Computed values

- tetragonal cesium azide [I4/mcm, no. 140], conduction electrons: r2SCAN with spin–orbit coupling maximum PF/τ at 300 K with a Seebeck coefficient of at least 100 μV/K in magnitude 15 ×10¹⁰ W/(m K² s)
- In<sub>7</sub>GaP<sub>8</sub> [F-43m, no. 216], conduction electrons: r2SCAN with spin–orbit coupling maximum PF/τ at 900 K with a Seebeck coefficient of at least 100 μV/K in magnitude 5.8 ×10¹⁰ W/(m K² s)
- Y<sub>2</sub>Cu<sub>2</sub>O<sub>2</sub>TeSe [P4mm, no. 99], hole carriers: HSE06 with spin–orbit coupling peak thermoelectric power factor per relaxation time at 300 K 38 ×10¹⁰ W/(m K² s), peak thermoelectric power factor per relaxation time at 600 K 73 ×10¹⁰ W/(m K² s), peak thermoelectric power factor per relaxation time at 900 K 95 ×10¹⁰ W/(m K² s)
- Sr<sub>5</sub>Ca<sub>3</sub>Si<sub>4</sub> [Pm, no. 6], conduction electrons: r2SCAN with spin–orbit coupling (remark: The undoped crystal's own electrons and holes change the coefficient by 10 μV/K or more up to 10¹⁹ per cm³ at 900 K, and the second set's often at heavier doping and lower temperature too. Those values hang on the gap, and on giving electrons and holes the same relaxation time. r2SCAN usually makes a gap too narrow. HSE06 gives these bands a gap of 0.84 eV) maximum PF/τ at 300 K with a Seebeck coefficient of at least 100 μV/K in magnitude 3.0 ×10¹⁰ W/(m K² s), maximum PF/τ at 600 K with a Seebeck coefficient of at least 100 μV/K in magnitude 9.1 ×10¹⁰ W/(m K² s)
- Rb<sub>2</sub>Cr<sub>2</sub>O<sub>7</sub> (rubidium dichromate) [C2/c, no. 15], hole carriers: r2SCAN with spin–orbit coupling (remark: The holes are so heavy that they may hop rather than move in bands, which the calculation assumes) peak thermoelectric power factor per relaxation time at 300 K 3.5 ×10¹⁰ W/(m K² s), peak thermoelectric power factor per relaxation time at 600 K 3.5 ×10¹⁰ W/(m K² s), peak thermoelectric power factor per relaxation time at 900 K 3.2 ×10¹⁰ W/(m K² s)
- BiMgTeO6 [P-31c], electrons: r2SCAN with spin–orbit coupling (remark: The undoped crystal's own electrons and holes change the coefficient by 10 μV/K or more up to 10²¹ per cm³ at 300 K, up to 10²¹ at 600 K and up to 10²¹ at 900 K, and the second set's often at heavier doping and lower temperature too. Those values, of which some even have their sign reversed, hang on the overlap, and on giving electrons and holes the same relaxation time. r2SCAN can close a real gap. HSE06 gives these bands no gap) peak thermoelectric power factor per relaxation time at 300 K 5.6 ×10¹⁰ W/(m K² s), peak thermoelectric power factor per relaxation time at 600 K 0.13 ×10¹⁰ W/(m K² s)
- Sr2(SeO4)F2 [C2/c], holes: r2SCAN with spin–orbit coupling peak thermoelectric power factor per relaxation time at 300 K 8.7 ×10¹⁰ W/(m K² s), peak thermoelectric power factor per relaxation time at 600 K 14 ×10¹⁰ W/(m K² s), peak thermoelectric power factor per relaxation time at 900 K 16 ×10¹⁰ W/(m K² s)
- SrSnSiO<sub>5</sub> [C2/c, no. 15], hole carriers: HSE06 with spin–orbit coupling peak thermoelectric power factor per relaxation time at 300 K 15 ×10¹⁰ W/(m K² s), peak thermoelectric power factor per relaxation time at 600 K 23 ×10¹⁰ W/(m K² s), peak thermoelectric power factor per relaxation time at 900 K 26 ×10¹⁰ W/(m K² s)
- Ba<sub>2</sub>LaAg<sub>5</sub>S<sub>6</sub> [C2/m, no. 12], hole carriers: r2SCAN with spin–orbit coupling peak thermoelectric power factor per relaxation time at 300 K 4.1 ×10¹⁰ W/(m K² s), peak thermoelectric power factor per relaxation time at 600 K 9.4 ×10¹⁰ W/(m K² s), peak thermoelectric power factor per relaxation time at 900 K 16 ×10¹⁰ W/(m K² s)
- Na<sub>2</sub>CuAs [Cmcm, no. 63], conduction electrons: r2SCAN with spin–orbit coupling (remark: The undoped crystal's own electrons and holes change the coefficient by 10 μV/K or more up to 10¹⁸ per cm³ at 900 K, and the second set's often at heavier doping and lower temperature too. Those values hang on the gap, and on giving electrons and holes the same relaxation time. r2SCAN usually makes a gap too narrow. HSE06 gives these bands a gap of 1.27 eV) peak thermoelectric power factor per relaxation time at 300 K 9.4 ×10¹⁰ W/(m K² s), peak thermoelectric power factor per relaxation time at 600 K 32 ×10¹⁰ W/(m K² s), peak thermoelectric power factor per relaxation time at 900 K 58 ×10¹⁰ W/(m K² s)
- MoSeS (molybdenum sulfide selenide) [P-3m1, no. 164], conduction electrons: HSE06 with spin–orbit coupling peak thermoelectric power factor per relaxation time at 300 K 35 ×10¹⁰ W/(m K² s), peak thermoelectric power factor per relaxation time at 600 K 72 ×10¹⁰ W/(m K² s), peak thermoelectric power factor per relaxation time at 900 K 92 ×10¹⁰ W/(m K² s)
- antifluorite lithium oxide, conduction electrons: r2SCAN with spin–orbit coupling peak thermoelectric power factor per relaxation time at 300 K 9.6 ×10¹⁰ W/(m K² s), peak thermoelectric power factor per relaxation time at 600 K 27 ×10¹⁰ W/(m K² s), peak thermoelectric power factor per relaxation time at 900 K 50 ×10¹⁰ W/(m K² s)